Simulation summary

With DFT (r2SCAN), we obtain for HfFeSi3 [#38] a magnetic moment per atom of 0.14 μB per atom. Calculations on Na2Sn(OH)6 [R-3] with r2SCAN+rVV10 yield an EFG tensor eigenvalue V_zz for Na of 0.51 ×10²¹ V/m², a (V_xx − V_yy)/V_zz at the Na site of 0.00, a modulus of the sodium nuclear quadrupole coupling e²Qq/h of 1.27 MHz, a highest Na NQR frequency of 0.636 MHz, an EFG tensor eigenvalue V_zz for Sn of -0.75 ×10²¹ V/m² and a (V_xx − V_yy)/V_zz at the Sn site of 0.00.